DFT results

Li4NH (I41/a) | r2SCAN | electron Frohlich coupling: 1.22 | electron polaron binding: 99 meV | electron polaron mass: 0.65 m_e | hole Frohlich coupling: 3.20 | hole polaron binding: 266 meV | hole polaron mass: 6.9 m_e
Cu3ScO6 (Cmmm) | r2SCAN | formation energy: -1.38 eV/atom
Cd5HgSSe5 (R3) | PBEsol | elastic Debye temperature: 176.6 K
Ag2GeTe2Se (Cmc21) | HSE06 + spin-orbit coupling | undoped Seebeck coefficient (300 K): -690 μV/K | undoped Seebeck coefficient (600 K): -330 μV/K | undoped Seebeck coefficient (900 K): -202 μV/K
TlPbNdBr6 (P-31c) | r2SCAN+rVV10 shifted to the HSE06 gap | refractive index at 589 nm (across c): 2.09 | refractive index at 589 nm (along c): 2.04
I-42d CuInSe2(110) on P-4m2 InGaAs2(112) [zincblende (110)], fit 2 | r2SCAN+rVV10 with dielectric-dependent hybrid r2SCAN band edges (remark: not checked against measurements) | valence offset (film less substrate): -0.25 eV | conduction offset (film less substrate): -0.07 eV
In2Ga3P3S3 (Pmm2) | r2SCAN | hydrostatic bulk modulus: 50.8 GPa
Mg2RuO4 (P4122) | r2SCAN and PBEsol+U | largest longitudinal e: 0.00 C/m² | largest longitudinal d: 0.0 pC/N | largest shear d: 0.3 pC/N | size of hydrostatic d: 0.0 pC/N | largest longitudinal g: 0.0 mV m/N | largest thickness coupling k2: 0.0 %
BaV(PO4)2 (P-1) | r2SCAN+U | hole mass (at 12° from [1−10]): 2.3 m_e | hole mass (at 12° from [011]): 12 m_e | hole mass (at 23° from [11−1]): 17 m_e
TlSnVI6 (P312) | r2SCAN+U+rVV10 | Neel temperature: 185 K | mean field temperature: 374 K | Curie Weiss temperature: 374 K | magnon bandwidth: 145 meV
I-Cu2WSe4, electrons | r2SCAN + spin-orbit coupling (remark: The undoped crystal's own electrons and holes change the coefficient by 10 μV/K or more up to 10¹⁸ per cm³ at 900 K, and the second set's often at heavier doping and lower temperature too. Those values hang on the gap, and on giving electrons and holes the same relaxation time. r2SCAN usually makes a gap too narrow. HSE06 gives these bands a gap of 1.89 eV) | Seebeck coefficient at 300 K (doping 1e+18 per cm³): -654 μV/K | Seebeck coefficient at 300 K (doping 1e+19 per cm³): -457 μV/K | Seebeck coefficient at 300 K (doping 1e+20 per cm³): -270 μV/K | Seebeck coefficient at 300 K (doping 1e+21 per cm³): -127 μV/K
Mg5Ni6Ga (Immm) | r2SCAN | formation energy: -0.17 eV/atom
SrMg2ZnIn4 (R-3m) | r2SCAN | formation energy: -0.20 eV/atom
CuC2O4·3H2O (Pcca) | HSE06 | computed least direct gap: 3.91 eV
Ba2SbO4 (I4/mmm) | r2SCAN | daylight through a 10 nm film: 98 % | width of hyperbolic range: 1.43 eV | mean interband ε2 from 800 to 2500 nm: 0.00
wurtzite MgSe (P63mc), +1.5% uniaxial strain along [11-20], other dimensions held | LDA | energy relative to the unstrained cell: 1.263 meV/atom | uniaxial stress, positive in tension: 1.074 GPa